Calculated properties

## Fe₃Pu(BO₃)₄ (space group C2), Fe-57 Moessbauer spectrometry
r²SCAN results
mean isomer shift against α-iron: 0.54 mm/s